1. SrMnAl4 (space group Pmma): r²SCAN d ln M/d ln V 0.79, bulk modulus under hydrostatic loading 50.8 GPa
2. Ti2TaO6 (space group P42nm): r2SCAN+U d ln M/d ln V 0.21, bulk modulus under hydrostatic loading 229 GPa
3. Ca-La-Ni-Pt compound Ca₂LaNi₂Pt₇ (space group R3̄m): r²SCAN d ln M/d ln V 2.86, bulk modulus under hydrostatic loading 158 GPa
4. Ni-Pt-Cu compound NiPtCu₂ (space group C2/m): r²SCAN d ln M/d ln V 11.1, bulk modulus under hydrostatic loading 200 GPa
5. MnPt5Cu2 (space group I4/mmm): r²SCAN d ln M/d ln V 0.41, bulk modulus under hydrostatic loading 218 GPa
6. manganese hafnium telluride (MnHfTe₄) (space group P2/m): r2SCAN+rVV10 d ln M/d ln V 0.41, bulk modulus under hydrostatic loading 26.5 GPa
7. ErFe6Ga6 (space group Immm): r²SCAN (remark: 4f moments left out) d ln M/d ln V 1.13, bulk modulus under hydrostatic loading 125 GPa
8. La-Zr-Ni compound LaZrNi₁₀ (space group Pmmm): r²SCAN d ln M/d ln V 1.47, bulk modulus under hydrostatic loading 167 GPa
9. Zr-Co-Al-Sn compound Zr₃CoAl₃Sn₂ (space group P6̄2m): r²SCAN d ln M/d ln V 0.73, bulk modulus under hydrostatic loading 110 GPa
10. La-Ni-In compound LaNi₉In₂ (space group P4/mbm): r²SCAN d ln M/d ln V 1.84, bulk modulus under hydrostatic loading 146 GPa
11. Ba2La2Sb2O (space group I4/mmm): r2SCAN+rVV10 d ln M/d ln V -9.88, bulk modulus under hydrostatic loading 47.6 GPa
12. Mo-Mn-Rh compound MoMnRh₂ (space group I4/mmm): r²SCAN d ln M/d ln V 1.15, bulk modulus under hydrostatic loading 215 GPa
13. Y12Co5In (space group Immm): r²SCAN d ln M/d ln V 2.06, bulk modulus under hydrostatic loading 55.3 GPa
14. Ti3P-type La₃Ge: r²SCAN d ln M/d ln V 1.76, bulk modulus under hydrostatic loading 41.8 GPa
15. La-Zn-Sn compound La₃ZnSn₃ (space group C2/m): r²SCAN d ln M/d ln V 0.12, bulk modulus under hydrostatic loading 58.4 GPa
16. Fe2NbTe3 (space group P21/m): r2SCAN+rVV10 d ln M/d ln V 0.45, bulk modulus under hydrostatic loading 26.7 GPa
17. SrCr2As2 (space group I4/mmm): r²SCAN d ln M/d ln V 0.45, bulk modulus under hydrostatic loading 57.5 GPa
18. Sc-Ru-Bi compound Sc₆RuBi₂ (space group P6̄2m): r²SCAN d ln M/d ln V 1.03, bulk modulus under hydrostatic loading 74.0 GPa
19. Sc-Co-Ga compound Sc₃Co₈Ga (space group R3m): r²SCAN d ln M/d ln V 1.10, bulk modulus under hydrostatic loading 140 GPa
20. Fe2CoAlC (space group P4/mmm): r²SCAN d ln M/d ln V 1.79, bulk modulus under hydrostatic loading 169 GPa
21. chromium aluminium carbide (space group R3m): r²SCAN d ln M/d ln V 2.04, bulk modulus under hydrostatic loading 166 GPa; vs measured: Cr2AlC (MAX 211): bulk modulus 166 GPa (anvil cell compression)
22. NiPt2Zn (space group Cmmm): r²SCAN d ln M/d ln V 1.16, bulk modulus under hydrostatic loading 214 GPa
23. barium gallium nitride (BaGaN) (space group C2/m): r²SCAN d ln M/d ln V 1.04, bulk modulus under hydrostatic loading 46.8 GPa
24. rhombohedral Y2Fe17 (space group R-3m): r²SCAN d ln M/d ln V 0.54, bulk modulus under hydrostatic loading 140 GPa
25. Au-Ti-In compound Au₂TiIn (space group Fm3̄m): r²SCAN d ln M/d ln V 8.59, bulk modulus under hydrostatic loading 131 GPa
26. zirconium chromium antimonide (Zr₆CrSb₂) (space group P6̄2m): r²SCAN d ln M/d ln V 2.16, bulk modulus under hydrostatic loading 104 GPa
27. Sc12In3Ga (space group P4/mmm): r²SCAN d ln M/d ln V 0.17, bulk modulus under hydrostatic loading 66.0 GPa
28. Sc-Zn-Ga compound Sc₃Zn₄Ga₂ (space group C2/m): r²SCAN d ln M/d ln V -0.83, bulk modulus under hydrostatic loading 87.2 GPa
29. manganese aluminum germanide (Mn₃Al₉Ge) (space group P6₃/mmc): r²SCAN d ln M/d ln V 2.04
30. Y-Ga-Al compound Y₅GaAl₂ (space group I4/mcm): r²SCAN d ln M/d ln V 1.73, bulk modulus under hydrostatic loading 55.2 GPa
31. Ca-Y-In compound CaY₂In₂ (space group P4/mbm): r²SCAN d ln M/d ln V -0.28, bulk modulus under hydrostatic loading 51.2 GPa
32. IrCu5 (space group C2/m): r²SCAN d ln M/d ln V 3.74, bulk modulus under hydrostatic loading 188 GPa